Computed values

RuIr2Si2 (P-3m1), (0001) surface, 10.2 Å film
functional: vdW-DF-C09
remark: doubtful: it includes the strain energy of another functional's geometry
specific surface energy: 2.62 J m⁻²

CaLa2Cu2O6 (I4/mmm, No. 139), (101)-oriented surface, 11.1 Å film
functional: HSE06 hybrid DFT
remark: doubtful: it includes the strain energy of another functional's geometry
specific surface energy: 0.85 J m⁻²

monoclinic N2O4 (P21/c), (21-2) surface
functional: r²SCAN+rVV10
specific surface energy: 0.16 J m⁻²

LaMgCo4 (F-43m, No. 216), (111)-oriented surface
functional: r2SCAN meta-GGA
specific surface energy: 1.12 J m⁻²

KNb5O13 (Fmmm, No. 69), (100)-oriented surface
functional: r2SCAN meta-GGA
specific surface energy: 0.33 J m⁻²

MgZr3N4 (I4/mmm), (100) surface
functional: r2SCAN meta-GGA
specific surface energy: 1.54 J m⁻²

LaYBi (P4/nmm, No. 129), (100)-oriented surface, 9.2 Å film
functional: PET-MAD-S 1.6 (machine-learned potential)
specific surface energy: 0.97 J m⁻²

Ni3P2 (C2/m, No. 12), (100)-oriented surface, a half layer of Ni termination above P
functional: r2SCAN meta-GGA
specific surface energy: 1.39 J m⁻²